{"formula": "La2AuZn4Ge3", "sg": "P-4m2", "xc": "DFT-r2SCAN", "energy above hull [meV/atom]": 16, "cohesive energy [eV/atom]": 3.46, "states at Fermi level [per eV per atom]": 0.19, "unenhanced Sommerfeld coefficient [mJ/(mol K²)]": 4.5, "density [g/cm³]": 8.01, "formation energy with spin-orbit coupling [eV/atom]": -0.585}
{"formula": "Ge2MoZr2", "sg": "P4/mbm, No. 127", "case": "(100)-plane biaxial strain: +3%, cell clamped out of plane", "xc": "PBEsol+DMFT", "electronic heat capacity coefficient γ [mJ/(mol K²)]": 3.770}
{"formula": "PbFCl-type lanthanum fluorosulfide (LaSF)", "xc": "DFT-r2SCAN", "lowest optical phonon at the zone centre (negative if imaginary) [cm⁻¹]": 92.34, "mean linear thermal expansion coefficient at 300 K [10⁻⁶/K]": 13.09, "thermal expansion coefficient across the c axis at 300 K [10⁻⁶/K]": 12.23, "thermal expansion coefficient along the c axis at 300 K [10⁻⁶/K]": 14.81, "mean Grüneisen parameter at 300 K": 1.963, "heat capacity at constant pressure at 300 K [J/(mol K)]": 70.38}
{"formula": "AlO6ScW", "sg": "P-31c, No. 163", "xc": "DFT-r2SCAN", "vibrational entropy (50 K) [J/(mol K)]": 6.3, "vibrational entropy (100 K) [J/(mol K)]": 27.9, "vibrational entropy (200 K) [J/(mol K)]": 85.5, "vibrational entropy (298 K) [J/(mol K)]": 141.3, "vibrational entropy (600 K) [J/(mol K)]": 270.9, "vibrational entropy (1000 K) [J/(mol K)]": 378.0}
{"formula": "AsCoTh", "sg": "P-3m1, No. 164", "xc": "DFT-r2SCAN", "energy above hull [meV/atom]": 156, "cohesive energy [eV/atom]": 5.42, "states at Fermi level [per eV per atom]": 0.62, "unenhanced Sommerfeld coefficient [mJ/(mol K²)]": 4.35, "density [g/cm³]": 10.44, "formation energy with spin-orbit coupling [eV/atom]": -0.918}
{"formula": "ZrCo4Cu", "sg": "F-43m", "xc": "DFT-r2SCAN", "energy above hull [meV/atom]": 57, "cohesive energy [eV/atom]": 4.85, "states at Fermi level [per eV per atom]": 1.02, "unenhanced Sommerfeld coefficient [mJ/(mol K²)]": 14.46, "density [g/cm³]": 8.49}
{"formula": "copper germanium sulfide (Cu2GeS3)", "sg": "Imm2, No. 44", "expt.": "Cu2GeS3 (Cc): standard entropy = 189 J/(mol K) (298 K, EMF); Cu2GeS3 (high-temperature, F-43m): linear thermal expansion coefficient = 7.2 10⁻⁶/K (300 K), heat capacity = 151 J/(mol K) (300 K)", "xc": "DFT-PBEsol", "lowest optical phonon at the zone centre (negative if imaginary) [cm⁻¹]": 66.79, "mean linear thermal expansion coefficient at 300 K [10⁻⁶/K]": 8.770, "mean Grüneisen parameter at 300 K": 1.071, "heat capacity at constant pressure at 300 K [J/(mol K)]": 136.98, "entropy at 298.15 K [J/(mol K)]": 183.96}
{"formula": "Mg6Se5S", "sg": "C2/m", "xc": "r2SCAN+rVV10, harmonic", "ratio of the lowest phonon gap's upper edge to its lower (1 if there is no gap) by r2SCAN": 1, "zero-point energy by r2SCAN [meV per atom]": 33.3, "vibrational entropy at 298 K by r2SCAN [J/(mol K)]": 374}